Calculated properties

With r2SCAN+U, we obtain for CaLaMnNbO6 [Pc, No. 7] a mean Bader basin volume (Ca) of 11.9 Å³, a mean Bader basin volume (La) of 17.7 Å³, a mean Bader basin volume (Mn) of 9.5 Å³, a mean Bader basin volume (Nb) of 8.8 Å³ and a mean Bader basin volume (O) of 13.4 Å³.

With r²SCAN, we obtain for Pd3Pb2As [Cmc2_1, No. 36] a formation energy of -0.36 eV per atom.

Calculations on Mg3MnS4 [P2/c, No. 13] with r²SCAN yield a net magnetic moment of 0.00 μB per atom.

With r²SCAN, we obtain for Mg2ZnIn [Pmmm] a mean Bader charge (Mg) of 1.47 e, a mean Bader charge (Zn) of -1.48 e and a mean Bader charge (In) of -1.45 e.

With r²SCAN, we obtain for Pd3Cu3Au2 [Pmmm] (remark: metallic, and in good metals electrons carry most of the heat) a bulk over shear modulus of 3.59, a longitudinal sound speed of 4.20 km/s, a transverse sound speed of 1.89 km/s, a mean sound speed of 2.13 km/s, a Debye temperature of 261 K and a minimum lattice thermal conductivity of 0.75 W/(m K).

With r²SCAN, we obtain for Ba7Au3 [P6_3mc, No. 186] a mean Bader basin volume (Ba) of 42.3 Å³ and a mean Bader basin volume (Au) of 49.7 Å³.

Calculations on CaCu2F12 [P-4m2] with r2SCAN+rVV10 yield a field gradient Vzz (Ca) of -0.37 ×10²¹ V/m², a field gradient's asymmetry (Ca) of 0.00, a quadrupole coupling size (Ca) of 0.362 MHz, a highest NQR line (Ca) of 0.077 MHz, a field gradient Vzz (Cu) of 1.05 ×10²¹ V/m² and a field gradient's asymmetry (Cu) of 0.31.

Calculations on conduction-band electrons in chalcopyrite Ga0.5Al0.5As [I-42d, No. 122] with r2SCAN+SOC yield a Seebeck coefficient at 600 K (doping 1e+18 per cm³) of -627 μV/K, a Seebeck coefficient at 600 K (doping 1e+19 per cm³) of -430 μV/K, a Seebeck coefficient at 600 K (doping 1e+20 per cm³) of -242 μV/K and a Seebeck coefficient at 600 K (doping 1e+21 per cm³) of -98 μV/K.

With MACE-MPA-0 (machine-learned potential), we obtain for Hg3ZnSTe3 [R3m, No. 160] a formation energy of -0.23 eV per atom.

With r²SCAN, we obtain for La3Cu4Ga4 [Immm, No. 71] an electrons per atom (filled shells, La 5d) of 2.1, a band centre from the Fermi level (filled shells, La 5d) of -2.14 eV, an electrons per atom (filled shells, La 4f) of 0.2, a band centre from the Fermi level (filled shells, La 4f) of -1.53 eV, an electrons per atom (filled shells, Cu 3d) of 9.7 and a band centre from the Fermi level (filled shells, Cu 3d) of -3.23 eV.

With r²SCAN, we obtain for the (100) face of TbNiGa [Pnma, No. 62] (outermost layer Tb, subsurface Tb and, on the other side, outermost layer Ga, subsurface Ni) a mean surface energy of 1.50 J/m² and a mean tensile surface stress averaged over directions of 1.0 N/m.

Calculations on SrTiGeO5 [P2_1/c, No. 14] with r²SCAN yield an elastic constant (C44) of 25.0 GPa, an elastic constant (C55) of 75.5 GPa, an elastic constant (C66) of 57.5 GPa, an elastic constant (C15) of 52.3 GPa, an elastic constant (C25) of 11.8 GPa and an elastic constant (C35) of 3.3 GPa.